Crystal & Symmetry & System & expt. & Method & Entropy at 298.15 K [J/(mol K)] \\
\hline
KScO$_{2}$ & R$\bar{3}$m & - & - & PET-OMAD-S (machine-learned potential) & 83.48 \\
NiAs-type PtBi & P6$_{3}$/mmc & - & - & PET-OMAD-S (machine-learned potential) & 97.46 \\
ZnGeN$_{2}$ & R$\bar{3}$m & - & - & PET-OMAD-S (machine-learned potential) & 78.60 \\
AlB2-type TiB2 & P6/mmm & at 2.5 GPa & TiB2 (P6/mmm) at ambient pressure: standard entropy 28.5 J/(mol K) (298.15 K) & GGA-PBEsol & 26.646 \\
LaRbS₂ & R-3m & - & - & PET-OMAD-S (machine-learned potential) & 161.76 \\
B$_{3}$N$_{2}$As & I$\bar{4}$m2 & - & - & PET-OMAD-S (machine-learned potential) & 48.612 \\
TiVC2 & P4/mmm & - & - & PET-OMAD-S (machine-learned potential) & 54.60 \\
SrGaSnH & P3m1 & - & - & GGA-PBEsol & 126.88 \\